TiZrPb2O6 (space group R3m, #160) by DFT-PBE → conventional cell volume (hexagonal axes) 415.6 Å³, number of atoms in the cell 30
Lu2Ni2I (space group P63/mmc) by DFT (r2SCAN) → conventional cell volume 221.6 Å³, number of formula units Z 2, volume per atom 22.16 Å³